First-principles data

La6AuGa (space group I4/mmm) by r2SCAN meta-GGA → states at the Fermi level per eV per atom of its element (La 5d) 0.93, states at the Fermi level per eV per atom of its element (La 4f) 0.11, states at the Fermi level per eV per atom of its element (Au 5d) 0.14, states at the Fermi level per eV per atom of its element (Ga 4s) 0.035, states at the Fermi level per eV per atom of its element (Ga 4p) 0.51
LaCu3Ti4O12 (space group Im-3) by r2SCAN+U → states at the Fermi level per eV per atom of its element (La 5d) 0.022, states at the Fermi level per eV per atom of its element (La 4f) 0.006, states at the Fermi level per eV per atom of its element (Cu 3d) 1.15, states at the Fermi level per eV per atom of its element (Ti 3d) 0.34, states at the Fermi level per eV per atom of its element (O 2p) 0.079
V4Rh3Ir (space group Pmc2_1) by r2SCAN meta-GGA → states at the Fermi level per eV per atom of its element (V 3d) 0.60, states at the Fermi level per eV per atom of its element (Rh 4d) 0.16, states at the Fermi level per eV per atom of its element (Ir 5d) 0.13
Y4Ag3Sn (space group I4/mmm) by r2SCAN meta-GGA → states at the Fermi level per eV per atom of its element (Y 4d) 0.83, states at the Fermi level per eV per atom of its element (Ag 4d) 0.059, states at the Fermi level per eV per atom of its element (Sn 5s) 0.020, states at the Fermi level per eV per atom of its element (Sn 5p) 0.21